Computed values

At the r2SCAN+rVV10 level, C₅H₈N₄OS (P2₁/c, no. 14) shows an E_form of -0.2 eV atom⁻¹.